First-principles data

vdW-DF2 predicts that spinel zinc gallate has a unit cell volume (56 atoms) of 637.3 Å³.
WC gives BaZnGa in P-6m2 a unit cell volume (3 atoms) of 83.14 Å³.
AM05 gives PdGa in Pm-3m, No. 221 a unit cell volume of 28.62 Å³ and a number of formula units Z of 1.
PET-OMat-S (machine-learned potential) gives In2PAs in P-4m2 a unit cell volume of 112.1 Å³ and a number of atoms in the cell of 4.